We ran r2SCAN+rVV10, Reuss's bound at 300 K on rhombohedral AsGaSZn [No. 160] and found that its r2SCAN+rVV10 bulk modulus (Reuss average) at 300 K is 74.2 GPa.